Calculated properties

Formula  Space group  Functional  Result
KTmAgO₂  P2₁/m  r²SCAN  volume of the unit cell 1274 Å³; number of atoms in the cell 80
PbCuO₂  Imma  SCAN  volume of the unit cell 225.3 Å³; number of atoms in the cell 16
Ir₃NiGeSi₃  Pm  optB88-vdW  volume of the unit cell (8 atoms) 117.4 Å³
ScGaTe₂Se  Pnma  r²SCAN  volume of the unit cell (20 atoms) 588.6 Å³